First-principles data

In$_3$Ga$_3$S$_2$Se$_4$ (space group Cm, No. 8) by PBE+D3(BJ) -> unit-cell volume (Z = 2) 617.9 Å³
NbN (space group R3m) by r2SCAN+SOC -> unit-cell volume (hexagonal axes) 129.6 Å³, number of atoms in the cell 12, volume per atom 10.80 Å³
Zn2InSb2 (space group I4/mmm) by PET-MAD-S 1.6 (machine-learned potential) -> cell volume V (10 atoms) 250.0 Å³
TiSi$_3$O$_8$ (space group Pmmm, No. 47) by DFT (PBEsol) -> conventional cell volume 102.2 Å³, number of formula units Z 1, volume per atom 8.518 Å³
Ba$_3$FeN$_3$ (space group P6$_3$/m, No. 176) by DFT (LDA) -> unit cell volume 291.2 Å³, number of atoms in the cell 14
TaRh$_2$ (space group P6$_3$/mmc, No. 194) by PET-OMat-S (machine-learned potential) -> unit cell volume 92.63 Å³, number of formula units Z 2, volume per atom 15.44 Å³
ReC (space group P-6m2, No. 187) by DFT (r2SCAN) -> unit cell volume 19.96 Å³, number of formula units Z 1
Zn$_2$InSbO$_6$ (space group R3, No. 146) by DFT (r2SCAN) -> unit-cell volume (hexagonal axes, Z = 3) 339.9 Å³, volume per atom 11.33 Å³
Sn$_3$SiS$_4$Te$_4$ (space group P1, No. 1) by DFT (LDA) -> unit cell volume 350.5 Å³, number of formula units Z 1
NaScO$_2$ (space group R-3m, No. 166) by SevenNet-l3i5 (machine-learned potential) -> unit cell volume (hexagonal axes, Z = 3) 174.1 Å³
B$_7$N$_4$P$_3$ (space group Cm, No. 8) by rVV10 -> conventional cell volume (Z = 2) 337.9 Å³, volume per atom 12.07 Å³
TiNbMoCu (space group F-43m, No. 216) by BEEF-vdW -> unit-cell volume (Z = 4) 253.6 Å³
HfZrO4 (space group Pmmn) by CHGNet 0.3.0+D3(BJ) (machine-learned potential) -> volume of the conventional unit cell 134.9 Å³, number of atoms in the cell 12
Hf$_4$Si$_2$CO (space group P-3m1, No. 164) by optB86b-vdW -> unit cell volume 119.9 Å³, number of formula units Z 1, volume per atom 14.99 Å³
rock-salt CrN by DFT (LDA) (remark: not the ground state) -> conventional cell volume 63.64 Å³, number of formula units Z 4, volume per atom 7.955 Å³
RhCd$_2$Zn$_3$ (space group P4/mmm, No. 123) by SOGGA -> volume of the conventional unit cell (Z = 1) 94.10 Å³
Fe$_5$Co$_3$ (space group Cmmm, No. 65) by DFT (r2SCAN) -> volume of the conventional unit cell (Z = 2) 182.4 Å³
AgMn16Cr7O32 (space group P-1) by hybrid DFT (HSE06) -> conventional cell volume (56 atoms) 611.0 Å³
Mg$_4$GaSn$_3$ (space group Pmm2, No. 25) by DFT (r2SCAN) -> unit cell volume 190.6 Å³, number of atoms in the cell 8
HfZr$_2$SiC$_4$ (space group P3m1, No. 156) by DFT (LDA) -> cell volume 113.5 Å³, number of atoms in the cell 8
SrB6 (space group Pm-3m) by SevenNet-l3i5 (machine-learned potential) -> unit-cell volume (Z = 1) 74.06 Å³
B2 RhGa by PET-MAD-S 1.6 (machine-learned potential) -> unit cell volume 26.92 Å³, number of atoms in the cell 2, volume per atom 13.46 Å³
Mn5AlB6 (space group Pmmm) by DFT (r2SCAN) -> cell volume V 210.0 Å³, number of atoms in the cell 24, volume per atom 8.750 Å³
Nb$_4$XeF$_{22}$ (space group P1, No. 1) by r2SCAN+rVV10 -> unit cell volume 412.3 Å³, number of formula units Z 1